Computed values

PuOF(101) surface (P4/nmm, no. 129), top layer OF, then Pu, from the bulk band edges by HSE06 => surface electron affinity 1.23 eV
FePd4 (I4/m), spins up-up-down by LDA => net magnetic moment 0.28 μB/atom
Zr2VS4Te2 (Cm, no. 8) by LDA => density of states within about 0.2 eV of the Fermi level 0.563 states/eV per atom, spin polarisation near the Fermi level 63.24 %, largest spin moment on one atom 1.013 μB
tetragonal CdSnP2(110)/chalcopyrite CuBS2(110) heterostructure by r²SCAN+rVV10 with HSE06 band edges => valence offset (film less substrate) 0.444 eV, conduction offset (film less substrate) -1.09 eV
SrMgRhSn2 (P4/nmm, no. 129) by r2SCAN => states at the Fermi level 0.43 per eV per atom
Sr2MgAu4Al3 (P-4m2) by r2SCAN => mean Bader charge (Sr) 1.42 e, mean Bader charge (Mg) 1.51 e, mean Bader charge (Au) -2.18 e, mean Bader charge (Al) 1.46 e
Sr2Ti2O5 (P4/mmm, no. 123), double counting: following, bands: r2scan, kelvin: 600, wavelength: 633 by r²SCAN+DMFT at 600 K with no U on the anions => paramagnet's gap in DMFT's optics 0.0 eV, reflectance at 633 nm by DMFT 24 %, absorption coefficient at 633 nm by DMFT 8.6 per μm, weight of the conductivity under 0.5 eV by DMFT, as a share of the bands' 83 %, solar absorptance of a metal's flat surface by DMFT 71 %
CoGaGe2 (Cmcm, no. 63) by r²SCAN+rVV10 => work of adhesion to sapphire(0001) by r2SCAN+rVV10 0.84 J/m², energy of the interface with sapphire(0001) by r2SCAN+rVV10 2.14 J/m², wetting ratio with sapphire(0001) by r2SCAN+rVV10 0.49